{"compound": "SnGe2N4", "space_group": "Cc", "method": "MACE-MPA-0 (machine-learned potential)", "VRH shear modulus G [GPa]": 65.64, "E_Hill [GPa]": 173.2, "polycrystalline Poisson's ratio ν (Hill average)": 0.320, "estimated Vickers hardness (empirical correlation) [GPa]": 9.912}
{"compound": "ZrTaGe2", "space_group": "P4/mmm", "method": "MACE-MPA-0 (machine-learned potential)", "VRH shear modulus G [GPa]": 61.94, "E_Hill [GPa]": 161.1, "C11 [GPa]": 220.2, "C12 [GPa]": 153.6, "C13 [GPa]": 33.54, "C33 [GPa]": 328.8}
{"compound": "ruarsite (RuAsS)", "space_group": "P21/c", "method": "PET-OMAD-S (machine-learned potential)", "VRH shear modulus G [GPa]": 100.8, "E_Hill [GPa]": 249.0, "polycrystalline Poisson's ratio ν (Hill average)": 0.234, "longitudinal sound speed in the polycrystalline material [km s⁻¹]": 6.344, "v_t (polycrystal) [km s⁻¹]": 3.736, "θ_D^el [K]": 489.8}
{"compound": "CdIn4As4Te", "space_group": "R3m", "method": "MACE-MPA-0 (machine-learned potential)", "VRH shear modulus G [GPa]": 17.88, "E_Hill [GPa]": 47.74, "C11 [GPa]": 77.45, "C12 [GPa]": 34.66, "C13 [GPa]": 30.50, "C33 [GPa]": 88.86}